DFT results

crystal & symmetry & method & result \\
\hline
KFeTe2 & I-42d & r2SCAN+rVV10 & cell volume V (Z = 4) 545.6 Å³ \\
orthorhombic WMoNb$_{2}$Se$_{8}$ & Pmm2 & rVV10 & cell volume V 265.1 Å³; number of formula units Z 1 \\
hexagonal Ru$_{3}$LaSi$_{2}$ & P6/mmm & GGA-PBE & volume of the conventional unit cell 101.1 Å³; number of atoms in the cell 6 \\
BaPbPBr & Pmm2 & GGA-PBEsol & unit cell volume 171.0 Å³; number of formula units Z 1; volume per atom 42.75 Å³ \\
orthorhombic Cu$_{2}$Ni$_{3}$Ge & Cmmm & HSEsol & cell volume V 131.7 Å³; number of formula units Z 2 \\
cubic CuRuNb$_{2}$ & Fm$\bar{3}$m & r²SCAN & conventional cell volume (16 atoms) 248.2 Å³; volume per atom 15.51 Å³ \\
rhombohedral CdMgSe$_{2}$ & R3m & GGA-PBE & conventional cell volume (hexagonal axes) 339.0 Å³; number of formula units Z 3 \\
rhombohedral Zr$_{3}$S$_{2}$Se$_{4}$ & R3 & r2SCAN+D3(BJ) & unit cell volume (hexagonal axes, 27 atoms) 665.0 Å³ \\
rhombohedral GaCdAsSe & R3m & r²SCAN & unit-cell volume (hexagonal axes) 306.0 Å³; number of formula units Z 3; volume per atom 25.50 Å³ \\
monoclinic GaZnRh$_{2}$Ti$_{2}$ & C2/m & r²SCAN & conventional cell volume (Z = 2) 179.7 Å³ \\
Be2Zn2Se3Te & R3m & GGA-PBEsol & unit-cell volume (hexagonal axes, 24 atoms) 502.1 Å³ \\
monoclinic AlGaInAs$_{3}$ & Cm & GGA-PBEsol & cell volume 292.8 Å³; number of atoms in the cell 12 \\
monoclinic ZnCdMgO$_{3}$ & P2$_{1}$/m & r²SCAN & volume of the conventional unit cell 150.5 Å³; number of formula units Z 2 \\
tetragonal ZnZrSc$_{2}$N & P4/mmm & r²SCAN & cell volume 84.82 Å³; number of atoms in the cell 5 \\
2H delafossite GaCuO$_{2}$ & - & GGA-PBE & cell volume 90.99 Å³; number of formula units Z 2 \\
Heusler SnPd$_{2}$Lu & - & GGA-PBEsol & unit cell volume 290.4 Å³; number of atoms in the cell 16 \\
trigonal ZrVCrN$_{3}$ & P3m1 & GGA-PBEsol & unit-cell volume 57.20 Å³; number of atoms in the cell 6 \\
B4AlSbAs4 & Cm & GGA-PBE & unit-cell volume (20 atoms) 331.4 Å³; volume per atom 16.57 Å³ \\
Ti2V3Mo & R-3m & GGA-PBEsol & cell volume V (hexagonal axes) 267.9 Å³; number of formula units Z 3 \\
NbRh2Al & Fm-3m & r²SCAN & volume of the unit cell (16 atoms) 238.6 Å³; volume per atom 14.91 Å³ \\
tetragonal MgRbCsF$_{4}$ & I4mm & r²SCAN & volume of the conventional unit cell 244.0 Å³; number of atoms in the cell 14; volume per atom 17.43 Å³ \\
LiNiCuZnSb2 & I212121 & r2SCAN+rVV10 & unit cell volume 415.2 Å³; number of formula units Z 4; volume per atom 17.30 Å³ \\
tetragonal In$_{5}$RuLa & P4/mmm & SCAN & unit cell volume 167.3 Å³; number of atoms in the cell 7; volume per atom 23.89 Å³ \\
trigonal Ga$_{3}$InSeS$_{3}$ & P3m1 & PBE+D3(BJ) & volume of the unit cell 188.4 Å³; number of formula units Z 1; volume per atom 23.55 Å³ \\
tetragonal In$_{2}$Hg$_{2}$K & I4/mmm & r²SCAN & cell volume V 289.3 Å³; number of atoms in the cell 10 \\
trigonal AlGaInSb$_{3}$ & P3m1 & GGA-PBEsol & unit cell volume 184.9 Å³; number of formula units Z 1; volume per atom 30.81 Å³ \\
triclinic Al$_{2}$GaInS$_{5}$O & P1 & SevenNet-l3i5 (machine-learned potential) & cell volume (20 atoms) 391.9 Å³ \\
hexagonal Zr$_{3}$TaC$_{4}$ & P$\bar{6}$m2 & GGA-PBE & unit cell volume 117.8 Å³; number of atoms in the cell 8 \\
orthorhombic YNaSeTe & I2$_{1}$2$_{1}$2$_{1}$ & GGA-PBEsol & volume of the conventional unit cell 501.5 Å³; number of atoms in the cell 16 \\
tetragonal RuTa$_{2}$ & I4/mmm & r²SCAN & cell volume V 98.88 Å³; number of formula units Z 2 \\
tetragonal Zn$_{2}$CoY$_{3}$ & P4/mmm & GGA-PBEsol & unit cell volume (Z = 1) 122.7 Å³; volume per atom 20.45 Å³ \\
monoclinic SnPd$_{3}$Mg$_{2}$ & C2/m & PET-OMAD-S (machine-learned potential) & unit cell volume 193.5 Å³; number of formula units Z 2 \\